First-principles data

With r²SCAN, we obtain for Ca$_7$Ag$_2$Au$_2$ (space group No. 44) a free-carrier plasma frequency of 3.21 eV, a r.m.s. Fermi speed of 4.11 ×10⁵ m/s, a ρλ of 21.5 ×10⁻¹⁶ Ω m², a minimum unscreened plasma frequency of 2.98 eV, a largest intraband plasma frequency of 3.41 eV and a product of resistivity and electron mean free path along the most favourable axis of 19.8 ×10⁻¹⁶ Ω m².